PBEsol+DMFT gives NbS in P-6m2 an electronic specific heat coefficient of 3.452 mJ/(mol K²).
PBEsol+DMFT gives Cr2Ti2CN3(11-20) surface in R-3m (t_film = 4.4 Å) an electronic specific heat coefficient of 24.336 mJ/(mol K²).
PBEsol+DMFT predicts that Ni2Si(10-10) surface in P-62m (t_film = 5.5 Å) has an electronic specific heat coefficient of 5.820 mJ/(mol K²).
PBEsol+DMFT predicts that Co2PdCu3Sn2 in Fmmm has an electronic specific heat coefficient of 26.872 mJ/(mol K²).
PBEsol+DMFT gives NbW2CrN2 in P4mm an electronic specific heat coefficient of 5.274 mJ/(mol K²).
PBEsol+DMFT gives 3R-NbS2 in R3m an electronic specific heat coefficient of 7.410 mJ/(mol K²). When NbS2 (2H, P63/mmc) is measured, the Sommerfeld coefficient is 18 mJ/(mol K²) (approximate value).
PBEsol+DMFT gives Al5Rh4Nb in P4/mmm an electronic specific heat coefficient of 7.46 mJ/(mol K²).
PBEsol+DMFT predicts that Ni4Au2Cu3 in C2/m has an electronic specific heat coefficient of 42.120 mJ/(mol K²).
PBEsol+DMFT gives HfTi2O in Cmmm an electronic specific heat coefficient of 5.820 mJ/(mol K²).
PBEsol+DMFT gives AlIrTcTa in P-43m an electronic specific heat coefficient of 2.636 mJ/(mol K²).
PBEsol+DMFT gives Pd5S in C2/m an electronic specific heat coefficient of 12.150 mJ/(mol K²).
PBEsol+DMFT predicts that the (11-20) surface of Ti2FeCoSb2 in R3m (8.2 Å film) has an electronic specific heat coefficient of 38.808 mJ/(mol K²).
PBEsol+DMFT predicts that Fe7Nb6 in R-3m (with the lattice vectors of Nb6V7) has an electronic specific heat coefficient of 151.3 mJ/(mol K²).
PBEsol+DMFT gives a (110) thin film of PdCoLaP2 (thickness ≈ 8 Å, indexed as {100} in the underlying tetragonal cell, Fe substituted for the outermost Co) an electronic specific heat coefficient of 20.780 mJ/(mol K²).
PBEsol+DMFT predicts that CuBaTeO6 in P-31c has an electronic specific heat coefficient of 11.610 mJ/(mol K²).
PBEsol+DMFT predicts that SnVS3Se in Ima2 ((001)-plane biaxial strain: +2%, cell clamped out of plane) has an electronic specific heat coefficient of 25.620 mJ/(mol K²).
PBEsol+DMFT gives Sc3MoCo4 in P4/mmm (remark: doubtful: the result may owe much to the strain of another method's geometry) an electronic specific heat coefficient of 50.112 mJ/(mol K²).
PBEsol+DMFT predicts that Nb6GaBi in Pm-3 has an electronic specific heat coefficient of 41.752 mJ/(mol K²).
PBEsol+DMFT predicts that Ni2LaC4 in I41/amd (with the lattice vectors of LaNi2O4) has an electronic specific heat coefficient of 2.940 mJ/(mol K²).
PBEsol+DMFT predicts that GaRhIrTi in I-4m2 has an electronic specific heat coefficient of 2.648 mJ/(mol K²).
PBEsol+DMFT gives Co3Ta in R-3m an electronic specific heat coefficient of 10.928 mJ/(mol K²).
PBEsol+DMFT predicts that VHf4N4(100) surface in I4/m (t_film = 6.9 Å) has an electronic specific heat coefficient of 18.648 mJ/(mol K²).
PBEsol+DMFT gives VCa2O4 in I4/mmm an electronic specific heat coefficient of 28.392 mJ/(mol K²).
PBEsol+DMFT predicts that RuMo3CN in C2 has an electronic specific heat coefficient of 10.638 mJ/(mol K²).